Simulation summary

According to r²SCAN+D3(BJ), TaNb₃SeS₁₁ (Pm) has a cell volume V of 301.9 Å³ and a number of formula units Z of 1.
At the DFT (r2SCAN) level, Sc4Se5S (Pm) shows a cell volume V of 243.0 Å³, a number of atoms in the cell of 10 and a volume per atom of 24.30 Å³.
According to DFT (r2SCAN), Mg₂InGa₄ (I4/mmm) has a cell volume V of 555.5 Å³ and a number of atoms in the cell of 28.
At the PET-MAD-S 1.6 (machine-learned potential) level, Li2VNbO6 (R3) shows a cell volume V (hexagonal axes) of 299.2 Å³ and a number of formula units Z of 3.